amorphous Si64C36 at 2.618 g/cm³ by r2SCAN+rVV10 (remark: a learned potential made the glass; this method failed its lab check; its conductivities tend to be low) -> Allen-Feldman thermal conductivity (600 K) 1.07 W/(m K)
amorphous ZnZrGaSnOx (Zn:Zr:Ga:Sn = 49:28:16:7) by r2SCAN+rVV10 (remark: a learned potential made the glass; this method failed its lab check; its conductivities tend to be low) -> Allen-Feldman thermal conductivity (600 K) 1.02 W/(m K)
amorphous As–Te–S (22 at.% As, 49 at.% Te and 29 at.% S) by r2SCAN+rVV10 (remark: a learned potential made the glass; this method failed its lab check; its conductivities tend to be low) -> Allen-Feldman thermal conductivity (100 K) 0.129 W/(m K), Allen-Feldman thermal conductivity (150 K) 0.135 W/(m K), Allen-Feldman thermal conductivity (200 K) 0.138 W/(m K), Allen-Feldman thermal conductivity (250 K) 0.139 W/(m K), Allen-Feldman thermal conductivity (400 K) 0.141 W/(m K), Allen-Feldman thermal conductivity (500 K) 0.141 W/(m K)
amorphous Sn–Ge–Te–Se (11 at.% Sn, 12 at.% Ge, 39 at.% Te and 38 at.% Se) by r2SCAN+rVV10 (remark: a learned potential made the glass; this method failed its lab check; its conductivities tend to be low) -> Allen-Feldman thermal conductivity (100 K) 0.127 W/(m K), Allen-Feldman thermal conductivity (150 K) 0.132 W/(m K), Allen-Feldman thermal conductivity (200 K) 0.134 W/(m K), Allen-Feldman thermal conductivity (250 K) 0.135 W/(m K), Allen-Feldman thermal conductivity (400 K) 0.136 W/(m K), Allen-Feldman thermal conductivity (500 K) 0.136 W/(m K)
amorphous Ge–Sb–Te–Se (5 at.% Ge, 17 at.% Sb, 20 at.% Te and 58 at.% Se) by r2SCAN+rVV10 (remark: a learned potential made the glass; this method failed its lab check; its conductivities tend to be low) -> Allen-Feldman thermal conductivity (100 K) 0.136 W/(m K), Allen-Feldman thermal conductivity (150 K) 0.142 W/(m K), Allen-Feldman thermal conductivity (200 K) 0.145 W/(m K), Allen-Feldman thermal conductivity (250 K) 0.146 W/(m K), Allen-Feldman thermal conductivity (400 K) 0.147 W/(m K), Allen-Feldman thermal conductivity (500 K) 0.147 W/(m K)
amorphous Ge–Sb–Te–Se (31 at.% Ge, 7 at.% Sb, 32 at.% Te and 30 at.% Se) by r2SCAN+rVV10 (remark: a learned potential made the glass; this method failed its lab check; its conductivities tend to be low) -> Allen-Feldman thermal conductivity (600 K) 0.145 W/(m K)
amorphous aluminum yttrium oxide (Al0.82Y0.18O1.5) by r2SCAN+rVV10 (remark: a learned potential made the glass; this method failed its lab check; its conductivities tend to be low) -> Allen-Feldman thermal conductivity (100 K) 0.493 W/(m K), Allen-Feldman thermal conductivity (150 K) 0.762 W/(m K), Allen-Feldman thermal conductivity (200 K) 0.968 W/(m K), Allen-Feldman thermal conductivity (250 K) 1.12 W/(m K), Allen-Feldman thermal conductivity (400 K) 1.37 W/(m K), Allen-Feldman thermal conductivity (500 K) 1.46 W/(m K)
amorphous Ge–As–Te–Se (15 at.% Ge, 20 at.% As, 20 at.% Te and 45 at.% Se) by r2SCAN+rVV10 (remark: a learned potential made the glass; this method failed its lab check; its conductivities tend to be low) -> Allen-Feldman thermal conductivity (100 K) 0.119 W/(m K), Allen-Feldman thermal conductivity (150 K) 0.125 W/(m K), Allen-Feldman thermal conductivity (200 K) 0.128 W/(m K), Allen-Feldman thermal conductivity (250 K) 0.129 W/(m K), Allen-Feldman thermal conductivity (400 K) 0.131 W/(m K), Allen-Feldman thermal conductivity (500 K) 0.131 W/(m K)
amorphous Si0.733C0.267:H (14 at.% H, mass density 2.222 g cm⁻³) by r2SCAN+rVV10 (remark: a learned potential made the glass; this method failed its lab check; its conductivities tend to be low) -> Allen-Feldman thermal conductivity (100 K) 0.351 W/(m K), Allen-Feldman thermal conductivity (150 K) 0.489 W/(m K), Allen-Feldman thermal conductivity (200 K) 0.575 W/(m K), Allen-Feldman thermal conductivity (250 K) 0.630 W/(m K), Allen-Feldman thermal conductivity (400 K) 0.708 W/(m K), Allen-Feldman thermal conductivity (500 K) 0.731 W/(m K)
amorphous HfTaAlScOx (Hf:Ta:Al:Sc = 44:29:22:5) by r2SCAN+rVV10 (remark: a learned potential made the glass; this method failed its lab check; its conductivities tend to be low) -> Allen-Feldman thermal conductivity (600 K) 0.955 W/(m K)
amorphous Ge–As–Se (38 at.% Ge, 19 at.% As and 43 at.% Se) by r2SCAN+rVV10 (remark: a learned potential made the glass; this method failed its lab check; its conductivities tend to be low) -> Allen-Feldman thermal conductivity (600 K) 0.187 W/(m K)
amorphous Hf-Sc-Al-O-N (cation ratio Hf:Sc:Al = 60:30:10, N/(N+O) = 0.31) by r2SCAN+rVV10 (remark: a learned potential made the glass; this method failed its lab check; its conductivities tend to be low) -> Allen-Feldman thermal conductivity (600 K) 0.974 W/(m K)